Zr4PdAu in Cmmm, orthorhombic; r²SCAN+SOC; E_form -0.5 eV atom⁻¹
Rb2BaMo2O8 in R-3m, rhombohedral; DFT-r2SCAN (remark: has imaginary modes); ε∞ 2.93; refractive index 1.71; birefringence magnitude 0.048; optical reflectivity at photon energies below Eg 0.069; electronic polarizability 22.1 Å³ per formula unit; highest polar LO phonon frequency 931 cm-1
CaPbF6 in R-3, rhombohedral; vdW-DF-cx; electron effective mass 1.07 mₑ
AlBAs2 in P-4m2, tetragonal; DFT-PBEsol; lowest ω_opt(Γ) (< 0 if imaginary) 70.86 cm-1; Tr(κL)/3 at room temperature 38.56 W/(m·K); phonon thermal conductivity perpendicular to the c-axis at room temperature 46.31 W/(m·K); average κL at room temperature (isotopically pure) 39.38 W/(m·K)